AgAu4In in C2/m | r²SCAN | formation energy per atom -0.12 eV atom⁻¹
rhombohedral RuCu4 in No. 166 | r²SCAN | frequency of the lowest Γ-point optical mode (negative values denote imaginary frequencies) 68.36 cm-1
orthorhombic La2NBr2F in No. 72 | r²SCAN | average volume per atom 22.3 Å³/atom
orthorhombic BaLaAgSeS2 in No. 63 | r²SCAN+rVV10 | electron density-of-states effective mass 1.0 m0 | effective density of states in the conduction band at room temperature 2.6e+19 cm^-3 | gap to the next-higher conduction band 0.23 eV | hole effective mass mh* 1.0 m0 | hole DOS effective mass 1.1 m0 | valence-band effective DOS at room temperature 3e+19 cm^-3
Y3Al5O12, sodium diffusing interstitially, garnet, 1+ charge state | CCSD(T) embedded in RPA+ (remark: this method missed its lab check) | [1 -1 1] migration barrier 0.42 eV
hexagonal AgGeSb in No. 186 | r²SCAN | average volume per atom 23.5 Å³/atom
trigonal CoAu2In2 in No. 156 | LDA (remark: doubtful: it includes the strain energy of another functional's geometry) | formation energy per atom -0.04 eV atom⁻¹
monoclinic SrGe2F6 in No. 12 | r²SCAN+rVV10 | dω/dP of the highest-frequency phonon 5.7 cm-1/GPa | Grüneisen constant of the highest-frequency vibration 0.36 | smallest Gruneisen parameter of phonon modes at 50 cm-1 and above -1.4 | bulk modulus (K) 35 GPa
Ti2AlC in R-3m, -1.5% biaxial strain in the (11-20) plane, other dimensions held | PET-OMat-S (machine-learned potential) | frequency of the lowest Γ-point optical mode (negative values denote imaginary frequencies) 188.6 cm-1
monoclinic Ca2RhHfO6 in No. 14, T/K = 300 | r²SCAN | median MFP of heat-carrying phonons 51 nm | median heat-carrier speed 3.3 km s⁻¹ | median lifetime of heat-carrying phonons 12 ps
orthorhombic Ti3Zn2Sn in No. 65 | r²SCAN | formation energy per atom -0.31 eV atom⁻¹
cubic Cr4SnSe8 in No. 216 | r²SCAN | phonon band centre 168 cm-1 | Debye temperature from the mean phonon frequency 323 K | widest phononic band gap 14 cm-1 | energy of zero-point lattice vibrations 31.3 meV atom⁻¹ | cv at 298 K 0.318 J/g·K
rhombohedral NaBS2 in No. 167 | HSE06 | calculated VBM–CBM gap 3.48 eV
tetragonal Ti2WRh in No. 123 | r²SCAN (remark: doubtful) | unscreened plasma frequency along c 4.154 eV
trigonal Ba3Sc2WO9 in No. 164, electrons in the conduction band | HSE06+SOC | thermopower at 600 K for a doping level of 1e+18 cm⁻³ -725 uV/K | thermopower at 600 K for a doping level of 1e+19 cm⁻³ -528 uV/K | thermopower at 600 K for a doping level of 1e+20 cm⁻³ -336 uV/K | thermopower at 600 K for a doping level of 1e+21 cm⁻³ -155 uV/K
a-La-Bi-Hf-O (cation ratio La:Bi:Hf = 50:39:11) | r²SCAN+rVV10 (remark: a learned potential made the glass) | constant-volume specific heat (harmonic approximation, 100 K) 0.148 J/g·K | constant-volume specific heat (harmonic approximation, 150 K) 0.200 J/g·K | constant-volume specific heat (harmonic approximation, 200 K) 0.235 J/g·K | constant-volume specific heat (harmonic approximation, 250 K) 0.259 J/g·K | constant-volume specific heat (harmonic approximation, 300 K) 0.275 J/g·K | constant-volume specific heat (harmonic approximation, 400 K) 0.294 J/g·K
tetragonal SrMgAg5 in No. 119, under uniaxial strain of -0.75% in the [001] direction | PET-OMAD-S (machine-learned potential) | frequency of the lowest Γ-point optical mode (negative values denote imaginary frequencies) 62.57 cm-1
C9H11BrN2O3 in P-1 | r²SCAN+rVV10 | second-order elastic constant C44 2.4 GPa | second-order elastic constant C55 6.4 GPa | second-order elastic constant C66 8.5 GPa | second-order elastic constant C14 2.1 GPa | second-order elastic constant C15 0.1 GPa | second-order elastic constant C16 -0.1 GPa
SiC in P-6m2 | rev-vdW-DF2 | frequency of the lowest Γ-point optical mode (negative values denote imaginary frequencies) 65.43 cm-1 | mean phonon thermal conductivity κph at a temperature of 300 K 75.25 W/m·K | lattice thermal conductivity perpendicular to the c axis at room temperature 110.5 W/m·K | κl,avg (300 K, no isotope scattering) 76.92 W/m·K [observed: SiC (phase not stated): thermal conductivity 490 W/(m K) (approximate); SiC (α, P63mc): thermal conductivity 490 W/(m K) (in the basal plane)]
rhombohedral Zn6S3Se2Te in No. 160, applied [0001]–[1-100] shear of +3% | PBEsol | calculated minimum direct band gap 0.225 eV
monoclinic Al2SnBr8 in No. 12 | r²SCAN+rVV10 | electron effective mass at 3° from the a axis 0.97 m0 | effective electron mass at 3° to the ab-plane normal 1.4 m0 | conduction-band effective mass along b 2.7 m0
K2SiO2(OH)2·5H2O in P21 | r²SCAN+SOC | VB spin splitting 0.00 meV | conduction-band spin splitting Δc 0.00 meV
hexagonal ZrTiCSe in No. 187 | PBEsol+DMFT | calculated VBM–CBM gap 0.00 eV
tetragonal CaPt2In7 in No. 139 | r²SCAN (remark: metallic, and in good metals electrons carry most of the heat) | bulk-to-shear modulus ratio 2.17 | vl 3.63 km s⁻¹ | shear wave velocity 1.94 km s⁻¹ | average elastic wave velocity vm 2.16 km s⁻¹ | Debye temperature 226 K | κ_min 0.51 W/m·K
orthorhombic Y2Ni3In5 in No. 36 | r²SCAN | average volume per atom 19.7 Å³/atom
orthorhombic SeS in No. 19 | r²SCAN+rVV10 and r²SCAN | conduction-band Fröhlich electron–phonon coupling constant 0.315 | electron polaron binding energy Ep 5.1 meV | polaronic electron mass 1.0 m0 | hole–LO-phonon Fröhlich coupling αh 0.401 | stabilisation energy of the hole polaron 6.7 meV | mean longitudinal optical phonon energy 16 meV
monoclinic Ba2AgAuO4 in No. 12, at the lattice parameters of Sr2AgAuO4 | r²SCAN | frequency of the lowest Γ-point optical mode (negative values denote imaginary frequencies) 23.86 cm-1 | average high-frequency dielectric constant 5.564 | n∞ (orientational average) 2.359
trigonal InZrTaO6 in No. 163 | HSE06 | calculated VBM–CBM gap 4.53 eV
rhombohedral PbZrO3 in No. 161 | r²SCAN | compression modulus 82 GPa [observed: PbZrO3 (orthorhombic perovskite, Pbam): bulk modulus 154 GPa]
EuMo6S8 in R-3 | r²SCAN | ρλ product along the least favorable axis 54.1 ×10⁻¹⁶ Ω m² | degree of spin polarization of the current -19 %
aragonite CaCO3 in Pnma, Cl on O's site, site 4c at 0.1 0.25 0.58, in the growth that favours it most | r²SCAN with HSE06 band edges | formation energy at the VBM for charge state +1 -0.14 eV | formation energy at the VBM for charge state 0 3.42 eV | formation energy at the VBM for charge state -1 6.45 eV
monoclinic LuAg4Ir3(SO4)8 in No. 12 | HSE06 | magnetic moment 0.00 μB per atom